First-principles data

According to r²SCAN, SrGe(BO3)2 [R-3] (at 300 K) has a lattice thermal conductivity within one 100 nm grain (a) of 7.3 W/(m K), a lattice thermal conductivity within one 100 nm grain (b) of 7.3 W/(m K) and a lattice thermal conductivity within one 100 nm grain (c) of 3.8 W/(m K). At the r²SCAN level, titanium nickel indium antimonide (Ti2Ni2InSb) [I-42d, no. 122] (300 K) shows a lattice thermal conductivity within one 100 nm grain (a) of 7.5 W/(m K), a lattice thermal conductivity within one 100 nm grain (b) of 7.5 W/(m K) and a lattice thermal conductivity within one 100 nm grain (c) of 6.7 W/(m K). According to r²SCAN, MgIn2GeN4 [I-42m, no. 121] (300 K) has a lattice thermal conductivity within one 100 nm grain (a) of 21 W/(m K), a lattice thermal conductivity within one 100 nm grain (b) of 21 W/(m K) and a lattice thermal conductivity within one 100 nm grain (c) of 16 W/(m K). According to r²SCAN+U+rVV10, cesium vanadium trichloride [P6_3/mmc, no. 194] (300 K) has a lattice thermal conductivity within one 100 nm grain (a) of 0.68 W/(m K), a lattice thermal conductivity within one 100 nm grain (b) of 0.68 W/(m K) and a lattice thermal conductivity within one 100 nm grain (c) of 3.6 W/(m K).